crystal & symmetry & functional & remark & result \\
\hline
Ti2ZnGa & P4/mmm & HSE06 & - & unit-cell volume 61.75 Å³; number of formula units Z 1 \\
PtIr₂La₄ & I4̄2d, tetragonal & r2SCAN & - & unit-cell volume (28 atoms) 741.2 Å³ \\
Ti₄HfPb₅O₁₅ & Cm, monoclinic & r2SCAN & - & unit-cell volume (50 atoms) 661.5 Å³ \\
ReBaO₃ & P6₃/mmc, hexagonal & PBEsol & - & unit-cell volume 148.9 Å³; number of formula units Z 2 \\
C₂H₄S₂ & Pna2₁, orthorhombic & rVV10 & - & unit-cell volume (Z = 4) 431.3 Å³ \\
In₁₅Cd₈RuGe₈As₃₂ & I4̄, tetragonal & r2SCAN+rVV10 & - & unit-cell volume (Z = 2) 3368 Å³ \\
Ca2NiSbO6 & P-1 & r2SCAN+U & - & unit-cell volume (Z = 2) 227.8 Å³ \\
ZrHfCS & R3m, rhombohedral & HSE06 & - & unit-cell volume (hexagonal axes) 180.3 Å³; number of formula units Z 3 \\
BiLiO₂ & C2/c, monoclinic & HSE06 & - & unit-cell volume (16 atoms) 304.6 Å³; volume per atom 19.04 Å³ \\
TiHfSe₃ & R3m, rhombohedral & r2SCAN+rVV10 & - & unit-cell volume (hexagonal axes) 331.5 Å³; number of formula units Z 3 \\
Pt₄Co₃Mo & I4/mmm, tetragonal & r2SCAN & - & unit-cell volume (Z = 2) 222.2 Å³; volume per atom 13.89 Å³ \\
Mn₂NiCdO₆ & R3, rhombohedral & r2SCANh & - & unit-cell volume (hexagonal axes, 30 atoms) 305.1 Å³; volume per atom 10.17 Å³ \\
FeRu4Si3 & I41/amd & r2SCAN+rVV10 & - & unit-cell volume 396.5 Å³; number of atoms in the cell 32 \\
Hf₃Zn₈Mg₂₄Li₄O₄₀ & P1, triclinic & r2SCAN & - & unit-cell volume (79 atoms) 760.8 Å³; volume per atom 9.630 Å³ \\
Cs2CdSn3Se8 & P212121 & r2SCAN & - & unit-cell volume 1984 Å³; number of formula units Z 4 \\
paraguanajuatite (Bi₂Se₃) & - & vdW-DF3-opt2 & - & unit-cell volume (hexagonal axes) 431.1 Å³; number of atoms in the cell 15 \\
PuScNa₂Se₄ & P2/m, monoclinic & r2SCAN+rVV10 & - & unit-cell volume (8 atoms) 196.4 Å³ \\
SnZrSSe₃ & P3m1, trigonal & SevenNet-l3i5+D3(BJ) (machine-learned potential) & - & unit-cell volume (6 atoms) 148.1 Å³; volume per atom 24.68 Å³ \\
CoVSi & Pnma, orthorhombic & PET-OMat-S (machine-learned potential) & - & unit-cell volume 144.8 Å³; number of formula units Z 4 \\
In₄Rh₄Y₃ & Immm, orthorhombic & r2SCAN & - & unit-cell volume 463.3 Å³; number of formula units Z 2; volume per atom 21.06 Å³ \\
GaIn₄Sb₄As & I4̄m2, tetragonal & PBEsol & - & unit-cell volume 642.2 Å³; number of formula units Z 2; volume per atom 32.11 Å³ \\
Ga₄In₃Sb₄As₃ & R3m, rhombohedral & PBEsol & - & unit-cell volume (hexagonal axes) 1197 Å³; number of atoms in the cell 42; volume per atom 28.51 Å³ \\
Sn₇Ru₃ & Im3̄m, cubic & rev-vdW-DF2 & - & unit-cell volume (40 atoms) 836.4 Å³ \\
InBNP & P3m1, trigonal & HSE06 & - & unit-cell volume 55.00 Å³; number of atoms in the cell 4; volume per atom 13.75 Å³ \\
BaZnGa & P-6m2 & HSE06 & - & unit-cell volume 89.33 Å³; number of formula units Z 1; volume per atom 29.78 Å³ \\
Zn₂HgBeS₄ & P3m1, trigonal & MACE-MPA-0 (machine-learned potential) & - & unit-cell volume 161.8 Å³; number of atoms in the cell 8 \\
ZnICl & Cmc2₁, orthorhombic & r2SCAN & - & unit-cell volume (Z = 4) 396.6 Å³ \\
YMn3Zn9 & C2/m & SevenNet-0 (machine-learned potential) & not the ground state & unit-cell volume (Z = 2) 400.9 Å³ \\
CsTa₃O₁₂Se₂ & P3̄m1, trigonal & RPBE & - & unit-cell volume (18 atoms) 312.5 Å³; volume per atom 17.36 Å³ \\
delafossite InCuO₂ & - & PET-OMat-S (machine-learned potential) & - & unit-cell volume (hexagonal axes) 170.9 Å³; number of formula units Z 3; volume per atom 14.24 Å³ \\
Ag₃As & P6₃/mmc, hexagonal & PET-OMAD-S (machine-learned potential) & - & unit-cell volume 145.4 Å³; number of formula units Z 2 \\
NbBa₂S₂Se₂ & I4/mmm, tetragonal & PET-OMat-S (machine-learned potential) & - & unit-cell volume (14 atoms) 391.9 Å³ \\